DFT results

monoclinic Nb2H (C2/m) by hybrid DFT (HSE06) => formation energy -0.2 eV/atom
La2Pd4BiSb3 (P-4m2) by DFT (r2SCAN) => formation energy -0.9 eV/atom
tetragonal Ti4CrC2N3 (I4mm) by MACE-MPA-0 (machine-learned potential) (remark: not the ground state) => formation energy -1.2 eV/atom
orthorhombic K2CuF4 (Cmce) by r2SCAN+U => formation energy -2.6 eV/atom